Simulation summary

Q: What does r²SCAN give for YCu4Ag [F-43m]?
A: The formation energy is -0.22 eV per atom.

Q: What does r²SCAN give for KIn3Cr2O8(OH)6 [R-3m]?
A: The formation energy is -1.64 eV per atom.

Q: What does r²SCAN give for MgInSn [I4mm]?
A: The formation energy is -0.01 eV per atom.

Q: What does r²SCAN+rVV10 give for LaYIrO5 [C2/m]?
A: The formation energy is -2.74 eV per atom.

In experiments on CdSnP2 (I-42d), the formation enthalpy is -89.8 kJ/mol.
Task: estimate the r²SCANh result for chalcopyrite CdSnP2.
Answer: formation energy -0.19 eV per atom

Task: estimate the r²SCAN result for Ti3Ni4P4 [Immm].
Answer: formation energy -0.98 eV per atom

Task: estimate the r²SCAN+rVV10 result for YAuSnSe3 [Pnma].
Answer: formation energy -1.06 eV per atom

Q: What does vdW-DF2 give for Zr2AlN [R3m]?
A: The formation energy is -1.15 eV per atom.

Task: estimate the r²SCAN result for Pr2Al2Ge [Cmcm].
Answer: formation energy -0.73 eV per atom

Q: What does r²SCAN+rVV10 give for Cs2NpBr4F2 [C2/m]?
A: The formation energy is -2.50 eV per atom.

Task: estimate the r²SCAN result for SrCaTi2O6 [Cmcm].
Answer: formation energy -3.44 eV per atom

Q: What does r²SCAN+rVV10 give for YbCd(OH)2Br2 [P3m1]?
A: The formation energy is -1.66 eV per atom.